Task: estimate the r2SCAN result for Pd2Cu2As (space group C2/c).
Answer: width of the photon-energy range with hyperbolic dispersion 0.00 eV and average interband dielectric loss factor ε″ over the 800–2500 nm band 41

Q: What does r2SCAN give for BaMg11Zn (space group C2/m)?
A: The width of the photon-energy range with hyperbolic dispersion is 0.00 eV and the average interband dielectric loss factor ε″ over the 800–2500 nm band is 65.

Task: estimate the r2SCAN result for La3Mg2Ga (space group Cmmm).
Answer: width of the photon-energy range with hyperbolic dispersion 0.00 eV and average interband dielectric loss factor ε″ over the 800–2500 nm band 36

Q: What does r2SCAN give for BaSr2In3 (space group P4/mmm)?
A: The width of the photon-energy range with hyperbolic dispersion is 0.00 eV and the average interband dielectric loss factor ε″ over the 800–2500 nm band is 20.